[r2SCAN+rVV10] Ga2TeSe2 [I41md]: cell volume V (Z = 4) = 565.4 Å³, volume per atom = 28.27 Å³
[r2SCAN] LaIrF7 [P21/c]: cell volume V (36 atoms) = 574.2 Å³, volume per atom = 15.95 Å³
[r2SCAN+rVV10] Tl3MgCdTa3O14 [R-3m]: cell volume V (hexagonal axes) = 835.6 Å³, number of atoms in the cell = 66
[HSE06] Ag3S2SbTe2 [C2, No. 5]: cell volume V = 457.2 Å³, number of atoms in the cell = 16
[PBEsol] As2Cu2Li2Sc [R-3m, No. 166]: cell volume V (hexagonal axes, 21 atoms) = 301.6 Å³
[r2SCAN] AlMnNi [P4/nmm, No. 129]: cell volume V (6 atoms) = 67.85 Å³
[PBEsol] Cd3Te4Zn [Pm, No. 6]: cell volume V = 261.2 Å³, number of formula units Z = 1, volume per atom = 32.65 Å³
[r2SCAN] PPd4 [Pm, No. 6]: cell volume V = 222.4 Å³, number of formula units Z = 3
[r2SCAN+U] AgFe(SO4)2 [C2/m]: cell volume V = 306.2 Å³, number of formula units Z = 2
[PBEsol] TaNi6Ga [P4/mmm]: cell volume V (8 atoms) = 91.36 Å³, volume per atom = 11.42 Å³
[r2SCAN] Ba4Ge2KPb [I4/mcm, No. 140]: cell volume V = 1310 Å³, number of atoms in the cell = 32, volume per atom = 40.95 Å³
[r2SCAN] IO2PbSb [Cmcm, No. 63]: cell volume V = 444.3 Å³, number of formula units Z = 4, volume per atom = 22.21 Å³
[MACE-MPA-0 (machine-learned potential)] Au5GeSb [P4/mmm, No. 123]: cell volume V = 140.1 Å³, number of atoms in the cell = 7
[PBEsol] CHf4NSi2 [P-3m1, No. 164]: cell volume V = 118.6 Å³, number of formula units Z = 1
[r2SCAN] Ni2Sb2Tb [I4/mmm, No. 139]: cell volume V (Z = 2) = 194.3 Å³
[PET-MAD-S 1.6 (machine-learned potential)] Al4IrPt3 [R3, No. 146]: cell volume V (hexagonal axes, 24 atoms) = 345.1 Å³
[MACE-MPA-0 (machine-learned potential)] HfSiO4 (hafnium silicate) [P21/c, No. 14]: cell volume V (12 atoms) = 120.6 Å³
[r2SCAN] As3In2N8Sc3 [Pm, No. 6]: cell volume V = 242.7 Å³, number of formula units Z = 1
[PBEsol] FeO6V3 [R3, No. 146] (remark: doubtful: it relaxed to a cell whose proportions differ from the given one's by over 8%): cell volume V (hexagonal axes) = 286.0 Å³, number of formula units Z = 3, volume per atom = 9.533 Å³
[PET-OMat-S (machine-learned potential)] GeSi5Sn2 [Amm2, No. 38]: cell volume V = 388.1 Å³, number of atoms in the cell = 16
[PBE+U] Mn2RuO4 [Cmce]: cell volume V (28 atoms) = 326.2 Å³, volume per atom = 11.65 Å³
[PBEsol] CuSnSr [P63/mmc, No. 194]: cell volume V (6 atoms) = 157.7 Å³
[PBEsol] Pd3Rh [I4/mmm, No. 139]: cell volume V = 114.4 Å³, number of formula units Z = 2
[rev-vdW-DF2] HfS5Te3V3 [P3m1, No. 156]: cell volume V = 249.8 Å³, number of atoms in the cell = 12
[r2SCAN] NaMgBO3 [C2/c]: cell volume V (Z = 4) = 237.4 Å³
[r2SCAN] CsMoSbO6 [Ima2]: cell volume V (36 atoms) = 553.3 Å³
[r2SCAN+rVV10] Ag2BaS4Sn [I-42m, No. 121]: cell volume V = 393.1 Å³, number of formula units Z = 2, volume per atom = 24.57 Å³
[r2SCAN] Nb2Mn3Al [Cmmm]: cell volume V = 182.7 Å³, number of formula units Z = 2
[rev-vdW-DF2] CoRh [P-6m2, No. 187]: cell volume V (Z = 1) = 25.04 Å³
[PET-OMat-S (machine-learned potential)] HfIrSb [P42/mmc]: cell volume V = 129.7 Å³, number of formula units Z = 2, volume per atom = 21.61 Å³
[HSE06+D3] Au3F48IrP8Sb4 [P-1, No. 2]: cell volume V = 1036 Å³, number of formula units Z = 1, volume per atom = 16.18 Å³
[r2SCAN] Hf2PdPt11Sc2 [I4/mmm, No. 139]: cell volume V (Z = 2) = 508.9 Å³